Q: What does r²SCAN give for Sc2Zn5In [#38]?
A: The hull distance is 61 meV/atom, the cohesive energy of the solid is 2.54 eV per atom, the electronic density of states at the Fermi level N(EF) is 0.43 per eV per atom, the bare electronic specific heat coefficient γ is 8.00 mJ/(mol K²) and the D_calc is 6.41 g cm⁻³.

Q: What does r²SCAN give for orthorhombic MnNiGe [#62]?
A: The hull distance is 14 meV/atom, the cohesive energy of the solid is 4.24 eV per atom, the electronic density of states at the Fermi level N(EF) is 0.45 per eV per atom, the bare electronic specific heat coefficient γ is 3.18 mJ/(mol K²) and the D_calc is 7.83 g cm⁻³.

Q: What does r²SCAN give for Y6NiIr [#26]?
A: The hull distance is 8 meV/atom, the cohesive energy of the solid is 4.96 eV per atom, the electronic density of states at the Fermi level N(EF) is 1.01 per eV per atom, the bare electronic specific heat coefficient γ is 18.96 mJ/(mol K²), the D_calc is 6.03 g cm⁻³ and the formation enthalpy with spin-orbit coupling is -0.390 eV per atom.

Q: What does r²SCAN give for SrRh2SiAs [#107]?
A: The hull distance is 50 meV/atom, the cohesive energy of the solid is 4.99 eV per atom, the electronic density of states at the Fermi level N(EF) is 0.53 per eV per atom, the bare electronic specific heat coefficient γ is 6.25 mJ/(mol K²) and the D_calc is 7.12 g cm⁻³.

Q: What does r²SCAN give for V2MoMn3B4 [#38]?
A: The hull distance is 34 meV/atom, the cohesive energy of the solid is 5.49 eV per atom, the electronic density of states at the Fermi level N(EF) is 0.39 per eV per atom, the bare electronic specific heat coefficient γ is 9.2 mJ/(mol K²) and the D_calc is 6.93 g cm⁻³.

Task: estimate the r²SCAN result for LaPdPtZn2 [#44].
Answer: hull distance 99 meV/atom, cohesive energy of the solid 4.06 eV per atom, electronic density of states at the Fermi level N(EF) 0.48 per eV per atom, bare electronic specific heat coefficient γ 5.65 mJ/(mol K²), D_calc 9.86 g cm⁻³ and formation enthalpy with spin-orbit coupling -0.709 eV per atom

Q: What does r²SCAN give for Ca2NiAl4Ge2 [#139]?
A: The hull distance is 0.0 meV/atom, the cohesive energy of the solid is 4.03 eV per atom, the electronic density of states at the Fermi level N(EF) is 0.30 per eV per atom, the bare electronic specific heat coefficient γ is 6.30 mJ/(mol K²) and the D_calc is 3.82 g cm⁻³.

Task: estimate the r²SCAN result for Hf2Ti4In3 [C2/m].
Answer: hull distance 27 meV/atom, cohesive energy of the solid 4.49 eV per atom, electronic density of states at the Fermi level N(EF) 0.49 per eV per atom, bare electronic specific heat coefficient γ 10.26 mJ/(mol K²), D_calc 8.30 g cm⁻³ and formation enthalpy with spin-orbit coupling -0.203 eV per atom

Task: estimate the r²SCAN result for WFeB4 [#187].
Answer: hull distance 113 meV/atom, cohesive energy of the solid 6.42 eV per atom, electronic density of states at the Fermi level N(EF) 0.22 per eV per atom, bare electronic specific heat coefficient γ 3.12 mJ/(mol K²), D_calc 8.97 g cm⁻³ and formation enthalpy with spin-orbit coupling -0.177 eV per atom

Q: What does r²SCAN give for Au5In2 [#15]?
A: The hull distance is 11 meV/atom, the cohesive energy of the solid is 3.28 eV per atom, the electronic density of states at the Fermi level N(EF) is 0.27 per eV per atom, the bare electronic specific heat coefficient γ is 4.55 mJ/(mol K²), the D_calc is 15.35 g cm⁻³ and the formation enthalpy with spin-orbit coupling is -0.148 eV per atom.

Q: What does r²SCAN+rVV10 give for Y3AuTe2 [#70]?
A: The hull distance is 45 meV/atom, the cohesive energy of the solid is 4.99 eV per atom, the electronic density of states at the Fermi level N(EF) is 0.70 per eV per atom, the bare electronic specific heat coefficient γ is 9.90 mJ/(mol K²), the D_calc is 7.06 g cm⁻³ and the formation enthalpy with spin-orbit coupling is -1.362 eV per atom.

Task: estimate the r²SCAN result for Ce2Cr2Si2C [#12].
Answer: hull distance 0.0 meV/atom, cohesive energy of the solid 5.05 eV per atom, electronic density of states at the Fermi level N(EF) 0.76 per eV per atom, bare electronic specific heat coefficient γ 12.53 mJ/(mol K²) and D_calc 5.97 g cm⁻³